Formula & Symmetry & System & Functional & Remark & Result & lab value \\
\hline
RDP (rubidium dihydrogen phosphate) & I$\bar{4}$2d & - & DFT (LDA) & - & calculated direct gap E$_g$^dir 5.71 eV & - \\
CuCoGe & P4/nmm & - & DFT (r2SCAN) & - & density of states at the Fermi level 0.31 per eV per atom & - \\
InSb3Te6 & R-3m & - & r2SCAN+rVV10 & - & bulk modulus B$_0$ 32 GPa & - \\
ordered Mg$_{0.6}$Zn$_{0.4}$Se$_{0.4}$Te$_{0.6}$ & Imm2 & - & DFT-PBEsol & - & V/N 28 Å3/atom & - \\
CuRh$_2$SSe$_3$ & Fd$\bar{3}$m & substitutionally disordered alloy & DFT (r2SCAN) & - & V/N 19 Å3/atom & - \\
R-3m CuGaO2(01-12) on Fm-3m GeTe(100) & - & - & r2SCAN+rVV10 & - & ideal work of separation (W$_{sep}$) 0.572 J m⁻²; shortest interatomic distance across the interface 3.00 Å; dipole-induced potential shift at the interface 0.438 eV & - \\
C$_4$H$_{12}$BKO$_{12}$Sr & P1 & - & r2SCAN+rVV10 & - & bulk modulus B$_0$ 41 GPa & - \\
Au2NpBr6 & C2/c & - & r2SCAN+rVV10 & - & V/N 32 Å3/atom & - \\
C$_2$H$_5$IN$_6$PbS & P2$_1$/c & - & r2SCAN+rVV10 & - & elastic constant C$_{46}$ -1.0 GPa & - \\
Sc$_2$HoRb$_3$S$_6$ & C2/m & - & r2SCAN+rVV10 & - & shortest Sc–S bond length 2.63 Å; shortest Ho–S bond length 2.72 Å; shortest Rb–S bond length 3.22 Å & - \\
GaPt$_2$YGe & P4/nmm & - & DFT (r2SCAN) & - & average net Bader charge per Y atom 1.84 e; average net Bader charge per Pt atom -1.28 e; average net Bader charge per Ga atom 0.45 e; average net Bader charge per Ge atom 0.28 e & - \\
IrPd$_3$Te$_8$ & C2/m & - & r2SCAN+rVV10 & - & R(450 nm) 62 %; R(550 nm) 66 %; R(633 nm) 67 %; R(650 nm) 67 % & - \\
kesterite ZnAg$_2$GeS$_4$ & I$\bar{4}$ & - & DFT (r2SCAN) & - & root mean square atomic displacement (Ag, ∥ c, 298 K) 0.179 Å; u$_{rms}$,⊥c(Ag, 298 K) 0.170 Å; root mean square atomic displacement (Zn, ∥ c, 298 K) 0.125 Å; u$_{rms}$,⊥c(Zn, 298 K) 0.124 Å; root mean square atomic displacement (Ge, ∥ c, 298 K) 0.101 Å; u$_{rms}$,⊥c(Ge, 298 K) 0.099 Å & - \\
Ac$_3$PmCs$_4$S$_8$ & R$\bar{3}$m & - & hybrid DFT (HSE06) & 4f levels left out & calculated band-gap energy 3.4 eV & - \\
FeSb2O6 & P312 & - & MACE-MPA-0 (machine-learned potential) & - & V/N 12 Å3/atom & - \\
Sn$_3$AlZr$_5$ & P6$_3$/mcm & - & DFT (r2SCAN) & - & superconducting gap Δ 0.12 meV; λ$_L$ 86 nm; ξ 350 nm; phonon-enhanced Sommerfeld coefficient 21 mJ/(K² mol of formula units); spin-summed density of states at the Fermi energy 0.67 per eV per atom; intraband plasma frequency Ω$_p$ 2.8 eV & - \\
PbSe$_2$ (lead diselenide) & Pnnm & - & r2SCAN+rVV10 & - & electron DOS effective mass 1.1 m_e; 300 K effective density of conduction-band states N$_C$ 2.7e+19 cm⁻³; CB1–CB2 separation 0.00 eV; effective mass of a hole (m*$_h$) 0.45 m_e; hole DOS effective mass 0.88 m_e; N$_V$ (300 K) 2.1e+19 cm⁻³ & - \\
Mg$_2$Ag$_{14}$Te$_9$ & P$\bar{1}$ & - & r2SCAN+rVV10 & - & calculated minimum direct band gap with spin-orbit coupling 0.09 eV & - \\
tetragonal AlInP$_2$(100) [zincblende (110)] with an orthorhombic LaYO$_3$(110) overlayer, coincidence cell 2 & - & - & r2SCAN+rVV10 with HSE06 band edges & - & valence-band offset (LaYO$_3$ minus AlInP$_2$) -1.74 eV; conduction-band offset (LaYO$_3$ minus AlInP$_2$) 2.42 eV & - \\
HfCuSi & Pnma & - & DFT (r2SCAN) & - & average net Bader charge per Hf atom 1.52 e; average net Bader charge per Cu atom -0.56 e; average net Bader charge per Si atom -0.96 e & - \\
CrAl$_{18}$Y$_9$Ca$_3$SiO$_{48}$ & P1 & - & r2SCAN+U & - & formation energy relative to the convex hull 21 meV atom⁻¹; density 4.32 g/cm³ & - \\
PtSSe/W$_{0.5}$Mo$_{0.5}$Te$_2$ vdW heterojunction & - & - & r2SCAN+rVV10 with HSE06 band edges & this method failed a lab check: barrier for holes & valence-band offset (W0.5Mo0.5Te2 minus PtSSe) 1.06 eV & - \\
Ga6ThTe8 & P63/mmc & - & r2SCAN+D4 & - & energy barrier for interlayer sliding 1.85 meV Å⁻²; sliding barrier ΔE$_{slide}$ (larger value if there are two inequivalent gaps) 1.85 meV Å⁻² & - \\
AlPO$_4$ (aluminum phosphate) & P2$_1$ & - & DFT (r2SCAN) & - & band gap E$_g$ neglecting spin-orbit coupling (r2SCAN) 6.29 eV & AlPO4 (phase not stated): optical gap = 8.1 eV \\